First-principles data

Y8ZnP3Te4 (space group #166) / r²SCAN+rVV10 / E_hull 42 meV/atom / cohesive energy (E_coh) 5.15 eV/atom / DOS(EF) 0.26 per eV per atom / Sommerfeld constant without mass enhancement 9.9 mJ/(mol K²) / ρ_calc 5.51 g/cm^3 / DFT+SOC formation energy -1.582 eV/atom